ordered Si₀.₅Ge₁.₅C₃ (Cm) was studied in r²SCAN (remark: doubtful: the cell and its end members may not have kept one structure), where its Si₂C₃–Ge₂C₃ mixing energy (C2/m endmembers as reference) equals 2.851 meV/atom.